First-principles data

formula & symmetry & case & method & remark & result \\
\hline
beta-Ga2O3 & C2/m & substitutional Ti on the Ga site & hybrid DFT (HSE06) & - & (+/0) donor level above the valence band 3.52 eV; (+/0) donor level below the conduction band 0.66 eV \\
Bi3InMo2O12 & C2/c & vacant Mo site & hybrid DFT (HSE06) & - & (-/2-) double acceptor level above the valence band 1.75 eV; (-/2-) double acceptor level below the conduction band 2.21 eV; (2-/6-) transition level above the valence band 2.44 eV; (2-/6-) transition level below the conduction band 1.51 eV \\
cristobalite-type BO4P & - & substitutional Cl on the O site & hybrid DFT (HSE06) & - & (+/-) transition level above the valence band 5.55 eV; (+/-) transition level below the conduction band 3.97 eV \\
As14Ba3 & P2_1/c & substitutional Ge on the As site, site 4e at 0.29 0.5 0.19 & hybrid DFT (HSE06) & - & (+/-) transition level above the valence band 0.48 eV; (+/-) transition level below the conduction band 1.28 eV \\
Ba2LaSbO6 & R-3 & Si on Sb's site & hybrid DFT (HSE06) & - & (2+/+) double donor level above the valence band 1.00 eV; (2+/+) double donor level below the conduction band 4.85 eV; (+/-) transition level above the valence band 1.54 eV; (+/-) transition level below the conduction band 4.31 eV \\
Br4InK & Pnna & substitutional Sn on the In site & hybrid DFT (HSE06) & - & (+/0) donor level above the valence band 2.40 eV; (+/0) donor level below the conduction band 1.70 eV; (0/-) acceptor level above the valence band 2.62 eV; (0/-) acceptor level below the conduction band 1.48 eV \\
monoclinic HfO2 & - & defect pair of substitutional C on the O site and substitutional N on the O site & DFT (r2SCAN) & a level of C_O–N_O may be missing & (3+/2+) triple donor level above the valence band 2.10 eV; (2+/+) double donor level above the valence band 2.48 eV; (+/3-) transition level above the valence band 2.90 eV \\
N4Zr3 & Pnma & vacant N site, site 4c at 0.01 0.25 0.77 & DD-RSH-CAM & further charges may be stable & (3+/2+) triple donor level above the valence band 1.19 eV; (3+/2+) triple donor level below the conduction band 0.77 eV; (2+/+) double donor level above the valence band 1.46 eV; (2+/+) double donor level below the conduction band 0.51 eV \\
MgO & - & defect pair of substitutional Ga on the Mg site and substitutional Ga on the Mg site & PBE0 & - & (2+/0) transition level above the valence band 5.64 eV; (0/2-) transition level above the valence band 6.34 eV \\
O9P2Te2 & Cc & vacant O site, site 4a at 0.07 0.09 0.17 & r2SCAN with HSE06 band edges & - & (2+/0) transition level above the valence band 2.78 eV; (2+/0) transition level below the conduction band 2.29 eV; (0/-) acceptor level above the valence band 3.97 eV; (0/-) acceptor level below the conduction band 1.10 eV; (-/2-) double acceptor level above the valence band 4.03 eV; (-/2-) double acceptor level below the conduction band 1.04 eV \\
O3SeZn & Pnma & substitutional C on the O site, site 8d at 0.19 0.08 0.37 & DD-RSH-CAM & further charges may be stable & (-/2-) double acceptor level above the valence band 3.79 eV; (-/2-) double acceptor level below the conduction band 2.53 eV \\
Pd3P2S8 & P-3m1 & As on S's site, site 6i at 0.18 0.82 0.19 & hybrid DFT (HSE06) & - & (+/0) donor level above the valence band 0.56 eV; (+/0) donor level below the conduction band 2.03 eV; (0/-) acceptor level above the valence band 1.03 eV; (0/-) acceptor level below the conduction band 1.57 eV \\
MgO6Ta2 & Pbcn & substitutional Ti on the Ta site & r2SCAN with HSE06 band edges & - & (3+/2+) triple donor level above the valence band 0.15 eV; (3+/2+) triple donor level below the conduction band 5.61 eV; (0/-) acceptor level above the valence band 1.18 eV; (0/-) acceptor level below the conduction band 4.58 eV; (-/2-) double acceptor level above the valence band 5.35 eV; (-/2-) double acceptor level below the conduction band 0.41 eV \\
ordered ZnTe0.5S0.5 & Cm & substitutional Li on the Zn site, site 2a at 0.74 0 0.2 & r2SCAN with HSE06 band edges & - & (0/-) acceptor level above the valence band 0.05 eV; (0/-) acceptor level below the conduction band 2.06 eV \\
ordered CdTe0.25Se0.25S0.5 & I-42m & substitutional F on the Te site & DD-RSH-CAM & further charges may be stable & (+/-) transition level above the valence band 1.93 eV; (+/-) transition level below the conduction band 0.10 eV \\
AgGaS2 & Pna21 & Mg on Ga's site & r2SCAN with HSE06 band edges & - & (+/0) donor level above the valence band 0.06 eV; (+/0) donor level below the conduction band 2.33 eV; (0/-) acceptor level above the valence band 0.12 eV; (0/-) acceptor level below the conduction band 2.26 eV \\
Br7Nb3S & P3m1 & substitutional Se on the Br site, site 3d at 0.83 0.17 0.73 & r2SCAN+rVV10 with HSE06 band edges & - & (+/0) donor level above the valence band 0.11 eV; (+/0) donor level below the conduction band 1.49 eV; (0/-) acceptor level above the valence band 0.97 eV; (0/-) acceptor level below the conduction band 0.64 eV \\
monoclinic ZrO2 & P21/c & Hf on Zr's site next to Si on Zr's site & PBE0 & - & (+/0) donor level above the valence band 1.11 eV; (0/-) acceptor level above the valence band 5.09 eV \\
moganite (O2Si) & C2/c & interstitial O & hybrid DFT (HSE06) & - & (+/0) donor level above the valence band 0.94 eV; (+/0) donor level below the conduction band 6.83 eV; (0/-) acceptor level above the valence band 3.93 eV; (0/-) acceptor level below the conduction band 3.85 eV; (-/2-) double acceptor level above the valence band 4.60 eV; (-/2-) double acceptor level below the conduction band 3.17 eV \\
amorphous O60Y40 & - & interstitial Al atom, mean over sites & hybrid DFT (HSE06) & this method failed its lab check; a learned potential made the glass & (3+/2+) triple donor level above the valence band 4.39 eV; (3+/2+) triple donor level below the conduction band 0.77 eV; (2+/+) double donor level above the valence band 3.66 eV; (2+/+) double donor level below the conduction band 1.49 eV; (3+/+) transition level above the valence band 4.03 eV; (3+/+) transition level below the conduction band 1.13 eV \\
Ag3RbS2 & C2/m & substitutional F on the S site, site 4i at 0.2 0 0.7 & r2SCAN with HSE06 band edges & - & (+/-) transition level above the valence band 0.62 eV; (+/-) transition level below the conduction band 0.53 eV \\
In2P4Sr3 & Pnnm & substitutional O on the P site, site 4g at 0.24 0.57 0 & hybrid DFT (HSE06) & - & (+/0) donor level above the valence band 0.99 eV; (+/0) donor level below the conduction band 0.34 eV; (0/-) acceptor level above the valence band 1.04 eV; (0/-) acceptor level below the conduction band 0.29 eV \\
O7TaY3 & C222_1 & interstitial Ta & hybrid DFT (HSE06) & - & (5+/4+) transition level above the valence band 3.43 eV; (5+/4+) transition level below the conduction band 1.72 eV; (+/-) transition level above the valence band 3.93 eV; (+/-) transition level below the conduction band 1.22 eV \\
H4K2Mg & I4/mmm & antisite Mg on the K sublattice & DD-RSH-CAM & - & (+/0) donor level above the valence band 4.32 eV; (+/0) donor level below the conduction band 1.79 eV; (0/-) acceptor level above the valence band 4.47 eV; (0/-) acceptor level below the conduction band 1.64 eV \\
F2O4Pb2S & C2/c & substitutional Cl on the O site, site 8f at 0.09 0.36 0.29 & r2SCAN with HSE06 band edges & further charges may be stable & (+/-) transition level above the valence band 2.23 eV; (+/-) transition level below the conduction band 2.82 eV \\
GeRb2S3 & C2/m & substitutional Sb on the Ge site & r2SCAN+rVV10 with HSE06 band edges & - & (+/0) donor level above the valence band 1.64 eV; (+/0) donor level below the conduction band 1.75 eV; (0/-) acceptor level above the valence band 1.90 eV; (0/-) acceptor level below the conduction band 1.50 eV \\
HgMg2S3 & Fdd2 & substitutional Li on the Hg site & DD-RSH-CAM & - & (+/-) transition level above the valence band 1.22 eV; (+/-) transition level below the conduction band 2.27 eV \\
AlInTe3 & Cc & antisite Te on the Al sublattice & r2SCAN+rVV10 with HSE06 band edges & further charges may be stable & (0/-) acceptor level above the valence band 0.71 eV; (0/-) acceptor level below the conduction band 0.89 eV; (-/3-) transition level above the valence band 1.46 eV; (-/3-) transition level below the conduction band 0.15 eV \\
4H-CSi & - & defect pair of substitutional Cl on the C site and a vacant C site & DFT (r2SCAN) & Cl_C–v_C(0) has rearranged away from the named sites; Cl_C–v_C(-1) has rearranged away from the named sites & (0/-) acceptor level above the valence band 2.40 eV \\
Ag2BeSnS4 & I-4 & Al on Be's site & hybrid DFT (HSE06) & further charges may be stable & (+/0) donor level above the valence band 2.04 eV; (+/0) donor level below the conduction band 0.03 eV \\
Br4OW & I4 & vacant O site & r2SCAN+rVV10 with HSE06 band edges & further charges may be stable & (2+/+) double donor level above the valence band 1.23 eV; (2+/+) double donor level below the conduction band 0.57 eV \\
HInO4Se & P-1 & substitutional F on the O site, site 2i at 0.35 0.88 0.31 & DD-RSH-CAM & further charges may be stable & (+/-) transition level above the valence band 4.66 eV; (+/-) transition level below the conduction band 2.22 eV \\